[G₀W₀@r2SCAN] AlSi₃C₃N (#160), start: r²SCAN: min. Eg^dir (G0W0, r2SCAN start) = 3.77 eV, energy of the minimum direct gap above Eg in r²SCAN-based G₀W₀ = 1.11 eV
[r2SCAN + SOC] 6-MnP4 (P-1) (remark: The undoped crystal's own electrons and holes change the coefficient by 10 μV/K or more up to 10¹⁸ per cm³ at 600 K and up to 10¹⁹ at 900 K, and the second set's often at heavier doping and lower temperature too. Those values hang on the gap, and on giving electrons and holes the same relaxation time. r2SCAN usually makes a gap too narrow): undoped Seebeck coefficient along the best-conducting direction at 600 K = 249 μV/K, undoped Seebeck coefficient along the best-conducting direction at 900 K = 270 μV/K, zero-doping Seebeck coefficient at 600 K in the second most conductive principal direction = 91 μV/K
[r2SCAN+rVV10] La₃Ba₅Se₈ (#166): average Bader volume per Ba atom = 28.1 Å^3, average Bader volume per La atom = 24.1 Å^3, average Bader volume per Se atom = 38.3 Å^3
[HSE06 + SOC] Na₂BO₃H (#62), conduction electrons: thermopower S with 1e+18 carriers/cm³ at 600 K = -500 μV/K, thermopower S with 1e+19 carriers/cm³ at 600 K = -304 μV/K, thermopower S with 1e+20 carriers/cm³ at 600 K = -129 μV/K
[r²SCAN] V₆MgGe₆ (#191) (remark: metallic, and in good metals electrons carry most of the heat): B/G ratio = 1.64, vl = 6.38 km/s, transverse acoustic velocity = 3.70 km/s, Debye velocity = 4.10 km/s, T_Debye = 493 K, minimum lattice thermal conductivity = 1.2 W m⁻¹ K⁻¹
[HSE] GaInBP₃ (#156), +1% isotropic strain within the (0001) plane: calculated electronic band gap = 0.84 eV
[r²SCAN] Ru₃Hf₂Y (#123): electric field gradient Vzz at Y = -3.01 ×10²¹ V/m², Y quadrupolar asymmetry parameter ηQ = 0.00, electric field gradient Vzz at Hf = 1.56 ×10²¹ V/m², Hf quadrupolar asymmetry parameter ηQ = 0.00, magnitude of the Hf quadrupole coupling constant = 127 MHz, highest nuclear quadrupole resonance frequency of hafnium = 27.3 MHz
[r²SCAN] La2B5 (P21/c): plasma frequency = 2.14 eV, rms electron group velocity at EF = 2.99 ×10⁵ m/s, figure of merit ρ0λ = 35.1 ×10⁻¹⁶ Ω m², ħω_p,min = 1.99 eV, ħω_p (max) = 2.34 eV, best-axis ρλ = 28.8 ×10⁻¹⁶ Ω m²
[r²SCAN] (101̄1) C40 VSi₂ surface: WF = 4.72 eV; vs experiment: VSi2 (P6222): work function = 3.2 eV (298 K)
[HSE] HfBa₂Se₄ (#138): calculated electronic band gap = 1.38 eV
[HSE06 + SOC] monoclinic K₂TeCl₆, conduction electrons: thermopower S with 1e+18 carriers/cm³ at 300 K = -552 μV/K, thermopower S with 1e+19 carriers/cm³ at 300 K = -357 μV/K, thermopower S with 1e+20 carriers/cm³ at 300 K = -188 μV/K, thermopower S with 1e+21 carriers/cm³ at 300 K = -64 μV/K
[r²SCAN] W₃SnCs₂O₁₂ (#5): V/N = 15.7 A^3/atom